We ran r²SCAN+U on MnFeF₆ (space group P2₁/c) and found that its unit cell volume (Z = 2) is 203.4 Å³. When GdRe₂ (space group P6₃/mmc) is calculated with r²SCAN, the cell volume is 225.1 Å³ and the number of atoms in the cell is 12. We ran r²SCAN on Ti₄AlGeC₂ (space group P6̄m2) and found that its unit cell volume is 108.6 Å³, its number of atoms in the cell is 8 and its volume per atom is 13.57 Å³. We ran r²SCAN on Hf₂NbMo₃ (space group R3̄m) and found that its conventional cell volume (hexagonal axes, Z = 3) is 330.4 Å³. We ran r²SCAN+rVV10 on CaAu₂GeSe₄ (space group I222) and found that its unit cell volume is 412.2 Å³ and its number of formula units Z is 2. We ran r²SCAN on B₂CSe (space group I4̄2d) and found that its cell volume (16 atoms) is 157.6 Å³. When TlAcSn₂Cl₈ (space group P1̄) is calculated with r²SCAN+rVV10, the conventional cell volume is 327.6 Å³ and the number of atoms in the cell is 12. We ran LDA on MoIrGe2 (space group P21) and found that its conventional cell volume (Z = 2) is 117.9 Å³ and its volume per atom is 14.73 Å³. When CrTi₃O₃N₃ (space group R3) is calculated with r²SCAN, the unit cell volume (hexagonal axes) is 306.0 Å³ and the number of atoms in the cell is 30. We ran MACE-MPA-0 (machine-learned potential) on BaSr₃Hg₂Bi₄ (space group Cm) and found that its cell volume is 757.3 Å³, its number of formula units Z is 2 and its volume per atom is 37.86 Å³. When YSnSi (space group Fdd2) is calculated with HSE06, the volume of the conventional unit cell is 575.8 Å³, the number of formula units Z is 8 and the volume per atom is 23.99 Å³. We ran HSE06 on VTi₂SiC₄ (space group P3m1) and found that its unit cell volume is 94.24 Å³ and its number of formula units Z is 1. We ran OFR2 on Nb₃W₃AlSn (space group R3) and found that its cell volume V (hexagonal axes, Z = 3) is 401.5 Å³ and its volume per atom is 16.73 Å³. When AsTe (space group Fm-3m) is calculated with SCAN, the cell volume (Z = 4) is 200.0 Å³. When ReSn3S2Se6 (space group P3m1) is calculated with r²SCAN+rVV10, the unit-cell volume is 291.8 Å³, the number of atoms in the cell is 12 and the volume per atom is 24.31 Å³. We ran rev-vdW-DF2 on Zn2Al2Te5 (space group P-3m1) and found that its cell volume (Z = 1) is 258.8 Å³. When SrAl₂TiO₆ (space group R3̄) is calculated with PET-OMat-S (machine-learned potential), the volume of the conventional unit cell (hexagonal axes, 30 atoms) is 387.4 Å³. We ran MACE-MPA-0 (machine-learned potential) on MoW2N6 (space group C222) and found that its cell volume is 383.5 Å³, its number of atoms in the cell is 18 and its volume per atom is 21.30 Å³. We ran PW91 on ZnCdAsCl (space group P6̄m2) and found that its volume of the unit cell (Z = 1) is 103.2 Å³. When InGa₂SbAs₂ (space group P3m1) is calculated with r²SCAN, the cell volume V (Z = 1) is 160.2 Å³. When LaV₂Ru₂Ge (space group Cmcm) is calculated with r²SCAN+rVV10, the unit-cell volume (Z = 4) is 424.8 Å³ and the volume per atom is 17.70 Å³. We ran HISS on HfVSn₂O₈ (space group Immm) and found that its volume of the conventional unit cell is 273.7 Å³, its number of atoms in the cell is 24 and its volume per atom is 11.41 Å³. When MoCo₂Ge (space group Fm3̄m) is calculated with r²SCAN (remark: doubtful), the volume of the conventional unit cell (16 atoms) is 203.0 Å³. When AgBSi (space group P6₃/mmc) is calculated with GGA-PBEsol, the volume of the unit cell is 82.48 Å³ and the number of formula units Z is 2.